HfCu2As2 (space group P-3m1) / r2SCAN / conventional cell volume: 84.65 Å³ / number of formula units Z: 1 / volume per atom: 16.93 Å³
GdNi (space group Cmcm, orthorhombic) / PET-OMATPES (a learned potential that was trained on r2SCAN), at its own relaxed structure and not DFT's / cell volume V: 162.6 Å³ / number of atoms in the cell: 8